First-principles data

[PBEsol+DMFT] B8 aluminium phosphide, iron incorporated on the aluminum sublattice, 1-in-18 replacement: largest long-lived d-shell local moment in the paramagnetic state = 1.472 μB, maximum instantaneous local moment of a d shell = 2.033 μB
[PBEsol+DMFT] PbSnMo6 (Pm-3, #200): largest long-lived d-shell local moment in the paramagnetic state = 0.067 μB, maximum instantaneous local moment of a d shell = 1.775 μB, quasiparticle mass enhancement = 1.128
[PBEsol+DMFT] CuBa2O2F2 (I4/mmm, #139), applied [110]–[001] shear of +5.4%: largest long-lived d-shell local moment in the paramagnetic state = 0.779 μB, maximum instantaneous local moment of a d shell = 0.909 μB
[PBEsol+DMFT] FePdF6 (R-3): largest long-lived d-shell local moment in the paramagnetic state = 4.776 μB, maximum instantaneous local moment of a d shell = 4.799 μB
[PBEsol+DMFT] Pd9Fe7 (I4/mmm, #139), +0.5% biaxial strain parallel to (110) (remark: not the ground state): largest long-lived d-shell local moment in the paramagnetic state = 2.846 μB, maximum instantaneous local moment of a d shell = 2.977 μB
[PBEsol+DMFT] Zn2PdNi2Ca (P-3m1, #164): largest long-lived d-shell local moment in the paramagnetic state = 0.043 μB, maximum instantaneous local moment of a d shell = 0.863 μB, quasiparticle mass enhancement = 1.163
[PBEsol+DMFT] iron palladium (I4_1/amd, #141), -0.5% biaxial strain parallel to (001): largest long-lived d-shell local moment in the paramagnetic state = 2.767 μB, maximum instantaneous local moment of a d shell = 2.907 μB
[PBEsol+DMFT] NbS2 (C2/m): largest long-lived d-shell local moment in the paramagnetic state = 0.149 μB, maximum instantaneous local moment of a d shell = 1.674 μB, quasiparticle mass enhancement = 1.115
[PBEsol+DMFT] VW3Se8 (Pmm2): largest long-lived d-shell local moment in the paramagnetic state = 0.392 μB, maximum instantaneous local moment of a d shell = 1.855 μB
[PBEsol+DMFT] Ti2MnTe6 (C2/m), sheet, 2 layers: largest long-lived d-shell local moment in the paramagnetic state = 3.234 μB, maximum instantaneous local moment of a d shell = 3.440 μB
[PBEsol+DMFT] Au6PdV (C2/m, #12): largest long-lived d-shell local moment in the paramagnetic state = 3.044 μB, maximum instantaneous local moment of a d shell = 3.272 μB
[PBEsol+DMFT] Pt3Fe (P4/mmm, #123), rhenium incorporated on the iron sublattice, 1-in-8 replacement: largest long-lived d-shell local moment in the paramagnetic state = 2.929 μB, maximum instantaneous local moment of a d shell = 3.063 μB
[PBEsol+DMFT] Ru4IrCoSi2 (P-4m2): largest long-lived d-shell local moment in the paramagnetic state = 0.790 μB, maximum instantaneous local moment of a d shell = 1.595 μB, quasiparticle mass enhancement = 1.610
[PBEsol+DMFT] CrCsTe2 (R3m, #160), at p = 2 GPa: largest long-lived d-shell local moment in the paramagnetic state = 3.338 μB, maximum instantaneous local moment of a d shell = 3.541 μB
[PBEsol+DMFT] 1T-vanadium disulfide (P-3m1, #164), indium incorporated on the vanadium sublattice, 1-in-9 replacement: largest long-lived d-shell local moment in the paramagnetic state = 0.670 μB, maximum instantaneous local moment of a d shell = 1.928 μB
[PBEsol+DMFT] Pt6Co5W (Cmmm, #65): largest long-lived d-shell local moment in the paramagnetic state = 1.675 μB, maximum instantaneous local moment of a d shell = 1.908 μB